crystal  symmetry  method  mean electron mass [electron masses]
magnesium sulphide  P6_3/m, #176  r2SCAN+rVV10  0.35
KLiPaTe3  Cmcm, #63  r2SCAN+rVV10  5.90